formula	symmetry	case	observed	theory	result
AgInTi(100)	C2/m, #12	21.4 Å thick	-	PBEsol+DMFT	coefficient of the T-linear term in the electronic heat capacity 14.067 mJ/(mol K²)
Al<sub>4</sub>CoIr<sub>5</sub>	P4/mmm, #123	-	-	r2SCAN	distance to the convex hull 24 meV atom⁻¹; cohesive energy of the solid 6.28 eV atom⁻¹; density of states at the Fermi level 0.25 per eV per atom; γ<sub>bare</sub> 6.0 mJ/(mol K²); ρ 14.04 g cm⁻³; ΔE<sub>f</sub> with SOC -0.781 eV atom⁻¹
YAlTe2	Pm	-	-	r²SCAN+rVV10	vibrational entropy at 50 K 19.2 J/(mol K); vibrational entropy at 100 K 58.0 J/(mol K); vibrational entropy at 200 K 115.2 J/(mol K); vibrational entropy at 298 K 152.4 J/(mol K); vibrational entropy at 600 K 220.4 J/(mol K); vibrational entropy at 1000 K 270.8 J/(mol K)
Ag<sub>3</sub>Br<sub>2</sub>F<sub>6</sub>Fe	C2, #5	-	-	r²SCAN+U	distance to the convex hull 58 meV atom⁻¹; density of states at the Fermi level 0.36 per eV per atom; γ<sub>bare</sub> 10.1 mJ/(mol K²); ρ 5.23 g cm⁻³
Dy<sub>3</sub>S<sub>4</sub>	I-43d, #220	-	-	r2SCAN	distance to the convex hull 98 meV atom⁻¹; density of states at the Fermi level 0.60 per eV per atom; γ<sub>bare</sub> 9.87 mJ/(mol K²); ρ 7.19 g cm⁻³
KVOF4	P21/c	-	-	r2SCAN	constant-volume heat capacity (Cv, 50 K) 40.6 J/(mol K); constant-volume heat capacity (Cv, 100 K) 79.1 J/(mol K); constant-volume heat capacity (Cv, 200 K) 120.4 J/(mol K); constant-volume heat capacity (Cv, 298 K) 140.7 J/(mol K); constant-volume heat capacity (Cv, 600 K) 163.1 J/(mol K); constant-volume heat capacity (Cv, 1000 K) 170.1 J/(mol K)
alpha-Sc	-	-	linear thermal expansion coefficient = 10.2 10⁻⁶/K (α, close-packed hexagonal, polycrystal, 297 K), Grüneisen parameter = 1.17, heat capacity = 25.51 J/(mol K) (α, 298 K), standard entropy = 34.78 J/(mol K) (298 K)	r2SCAN	average linear CTE at 300 K 8.085 ppm/°C; mode-averaged Grüneisen parameter at T = 300 K 0.804; constant-pressure heat capacity at 300 K 25.08 J/(mol K); entropy at 298.15 K 34.30 J/(mol K)
SrCo2Ga5	Immm	-	-	r2SCAN	distance to the convex hull 68 meV atom⁻¹; cohesive energy of the solid 3.47 eV atom⁻¹; density of states at the Fermi level 0.54 per eV per atom; γ<sub>bare</sub> 10.24 mJ/(mol K²); ρ 6.63 g cm⁻³